DFT results

With GW (G0W0 from r²SCAN), we obtain for Hf2CN4 [#164] a computed min. direct gap of 3.889 eV.

Calculations on LiAgTe [#187] with HSE06 yield a computed min. direct gap of 1.023 eV.

Calculations on C7H4Br2O [#11] with HSE06+D3(BJ) yield a computed min. direct gap of 3.044 eV and a directional harmonic mean hole mass ⟨1/m_h*⟩⁻¹ of 1.295 m0.

Calculations on BaLa2O4 [Fd-3m] with HSE06 yield a computed min. direct gap of 4.890 eV.

Calculations on CaCdOS [#186] (+1% uniaxial strain parallel to [0001]) with PBEsol yield a computed min. direct gap of 1.612 eV.

Calculations on LaH2Br [#166] with r²SCAN+D3(BJ) yield a computed min. direct gap of 3.177 eV.

Calculations on Cd2Hg2SSe3 [P3m1] with M05-2X yield a computed min. direct gap of 2.961 eV.

With SCAN0, we obtain for Au2SiS3 [#36] a computed min. direct gap of 3.375 eV.

With HSE06+D3, we obtain for CH2ClF [P21] (at 1 GPa) a computed min. direct gap of 8.074 eV.

Calculations on CdZnGeSe4 [#82] (+1.2% uniaxial strain parallel to [100]) with PBEsol yield a computed min. direct gap of 0.794 eV.

Calculations on LaInHgS3 [#63] (-1% uniaxial strain parallel to [100]) with HSE06 yield a computed min. direct gap of 1.614 eV.

Calculations on GaAl4N5 [#87] (at p = 16 GPa) with HLE17 yield a computed min. direct gap of 4.758 eV.